Calculated properties

Hg4Si3GeSe4 (Cm); hybrid DFT (HSE06) (remark: doubtful: it includes the strain energy of another functional's geometry); E_mix (ref. HgGeSe and HgSiSe, both Pmn21) -4.434 meV/atom